DFT results

formula & space group & theory & result \\
\hline
Mn$_{3}$Si$_{2}$V$_{3}$ & R32 & r2SCAN meta-GGA & unit-cell volume (hexagonal axes) 288.2 Å³; number of formula units Z 3; volume per atom 12.01 Å³ \\
Ag2AuCu5 & Cmmm & DFT (PBEsol) & unit cell volume 217.3 Å³; number of formula units Z 2; volume per atom 13.58 Å³ \\
NaCdAs & P4/nmm & DFT (PBE) & cell volume V (6 atoms) 145.8 Å³ \\
CsHg$_{2}$Sb$_{2}$Tl & P$\bar{3}$m1 & MACE-MPA-0 (machine-learned potential) & unit cell volume (6 atoms) 224.4 Å³ \\
O$_{6}$S$_{2}$Zr & P$\bar{3}$m1 & SevenNet-l3i5+D3(BJ) (machine-learned potential) & unit cell volume 140.9 Å³; number of atoms in the cell 9; volume per atom 15.66 Å³ \\
rutile-type silica & - & BKS (force field) & cell volume V 45.75 Å³; number of formula units Z 2 \\
Ag$_{3}$Co$_{7}$ & Amm2 & DFT (PBEsol) & volume of the unit cell (Z = 2) 249.4 Å³; volume per atom 12.47 Å³ \\
FeVMoO$_7$ & R3 & r2SCAN+U & cell volume V (hexagonal axes) 523.2 Å³; number of formula units Z 3 \\
zinc-blende titanium nitride & - & r2SCAN meta-GGA & cell volume (8 atoms) 96.32 Å³ \\
NSc$_{4}$Se$_{3}$ & Pm$\bar{3}$m & DFT (PBE) & unit-cell volume (8 atoms) 147.6 Å³ \\
As$_{2}$Cs$_{2}$Si & Ibam & r2SCAN+rVV10 & cell volume V (Z = 4) 699.0 Å³ \\
Dy3In5O12 & Ia-3d & HSE06+D3 & cell volume V (Z = 8) 2131 Å³; volume per atom 13.32 Å³ \\